DFT results

With r2SCAN meta-GGA, we obtain for antiferrodistortive strontium titanium trioxide (under 3 GPa pressure) a cell length a of 5.497 Å, a c of 7.804 Å, a volumetric mass density of 5.168 g/cm^3, a mean nearest-neighbor separation of 2.090 Å and an average distance from the Ti site to its 6 nearest neighbors of 1.950 Å. In experiments on SrTiO3 (Pm-3m) at ambient pressure, the density is 5.13 g/cm³ (specific gravity). In experiments on SrTiO3 (tetragonal, I4/mcm) at ambient pressure, a = 5.51, c = 7.798 Å (below 105 K).
With r2SCAN meta-GGA, we obtain for a Br dopant on a Cl site in Sn3La5Cl in P63/mcm (1 out of 4) a cell length a of 9.680 Å, a c of 6.971 Å, a doped-site bond distance d_avg, averaged over the 8 nearest neighbours of 3.219 Å and a change in average atomic volume of 0.558 %.